Simulation summary

Ti4AlGeN2 (space group P-6m2, #187)
functional: DFT (r2SCAN)
modulus of rigidity: 119 GPa
Young modulus: 290 GPa
negative ratio of transverse to axial strain: 0.22
crystallographic density D_x: 5.14 g/cm^3
hydrostatic bulk modulus: 174 GPa
universal elastic anisotropy index: 0.08

Sc2Sn (space group I4/mmm, #139)
functional: RPA@PBEsol
remark: doubtful: it includes the strain energy of another functional's geometry
heat of formation: -0.44 eV per atom

C (space group Fd-3m), Al on C's site next to O on C's site
functional: DFT (r2SCAN)
E_rel (lowest found at r = 2.52 Å, q = +1, zero at the nearest pair): 3.34 eV
E_rel (lowest found at r = 2.95 Å, q = +1, zero at the nearest pair): 3.02 eV
E_rel (lowest found at r = 3.56 Å, q = +1, zero at the nearest pair): 3.79 eV

Li2SnSe3 (space group Cc, #9), interstitial H
functional: r2SCAN+rVV10 with HSE06 band edges
number of unpaired electrons in the +1 charge state: 0.00
number of unpaired electrons in the 0 charge state: 1
number of unpaired electrons in the -1 charge state: 0.00